Calculated properties

crystal & space group & method & result \\
\hline
tetragonal Tl$_{4}$ZnBr$_{6}$ & P4/mnc & r2SCAN+rVV10 & avg. Bader charge (Tl) 0.67 e; avg. Bader charge (Zn) 1.06 e; avg. Bader charge (Br) -0.63 e \\
trigonal Gd$_{2}$YN$_{3}$ & P$\bar{3}$m1 & r²SCAN & avg. Bader charge (Gd) 1.84 e; avg. Bader charge (Y) 1.97 e; avg. Bader charge (N) -1.89 e \\
hexagonal Y$_{3}$PdCd$_{3}$Ge$_{2}$ & P$\bar{6}$2m & r²SCAN & avg. Bader charge (Y) 1.66 e; avg. Bader charge (Pd) -1.21 e; avg. Bader charge (Cd) -0.20 e; avg. Bader charge (Ge) -1.58 e \\
rhombohedral TaZn$_{3}$Ga$_{3}$ & R$\bar{3}$m & r²SCAN & avg. Bader charge (Ta) 0.74 e; avg. Bader charge (Zn) -0.07 e; avg. Bader charge (Ga) -0.18 e \\
cubic RaPa$_{2}$N$_{4}$ & Fd$\bar{3}$m & r²SCAN & avg. Bader charge (Ra) 1.47 e; avg. Bader charge (Pa) 2.53 e; avg. Bader charge (N) -1.63 e \\
monoclinic Ca$_{3}$UNp$_{2}$N$_{6}$ & C2/m & r²SCAN & avg. Bader charge (Ca) 1.45 e; avg. Bader charge (U) 2.25 e; avg. Bader charge (Np) 1.98 e; avg. Bader charge (N) -1.76 e \\
tetragonal LaMgCoGa$_{2}$ & P4/mmm & r²SCAN & avg. Bader charge (La) 1.17 e; avg. Bader charge (Mg) 1.36 e; avg. Bader charge (Co) -1.48 e; avg. Bader charge (Ga) -0.53 e \\
tetragonal Sr$_{2}$Cu$_{3}$AgAs$_{4}$ & P$\bar{4}$m2 & r²SCAN & avg. Bader charge (Sr) 1.43 e; avg. Bader charge (Cu) 0.07 e; avg. Bader charge (Ag) -0.07 e; avg. Bader charge (As) -0.75 e \\
triclinic C$_{24}$H$_{40}$CoN$_{2}$Si$_{2}$ & P$\bar{1}$ & r2SCAN+rVV10 & avg. Bader charge (N) -1.19 e; avg. Bader charge (H) 0.03 e; avg. Bader charge (Co) 0.79 e; avg. Bader charge (Si) 2.94 e; avg. Bader charge (C) -0.23 e \\
monoclinic VMo$_{4}$Al & C2/m & r²SCAN & avg. Bader charge (V) 0.72 e; avg. Bader charge (Mo) -0.39 e; avg. Bader charge (Al) 0.83 e \\
tetragonal Cs$_{3}$BeBr$_{5}$ & I4/mcm & r2SCAN+rVV10 & avg. Bader charge (Cs) 0.84 e; avg. Bader charge (Be) 1.69 e; avg. Bader charge (Br) -0.84 e \\
C10H4Cl4O2 & I41/a & r2SCAN+rVV10 & avg. Bader charge (C) 0.13 e; avg. Bader charge (H) 0.43 e; avg. Bader charge (O) -1.16 e; avg. Bader charge (Cl) -0.18 e \\